With r2SCAN, we obtain for AlSe in I4/mcm a volume of the unit cell of 381.2 Å³ and a number of atoms in the cell of 16.
Calculations on RuRh3 in R-3m with PBEsol yield a cell volume V (hexagonal axes, Z = 3) of 161.5 Å³.